We ran HSE06+D3 on LiCuIn2Te4 (space group I-4, no. 82) and found that its conventional cell volume (Z = 2) is 476.6 Å³.

We ran r²SCAN on Sr3ThHf2N6 (space group C2/m, no. 12) and found that its unit cell volume (Z = 2) is 373.7 Å³.

When MgCoPCl (space group I-4m2) is calculated with PBE (remark: not the ground state), the cell volume (16 atoms) is 289.8 Å³.

When Co2NiGeSi2 (space group P4/mmm) is calculated with PBEsol, the cell volume is 66.89 Å³, the number of atoms in the cell is 6 and the volume per atom is 11.15 Å³.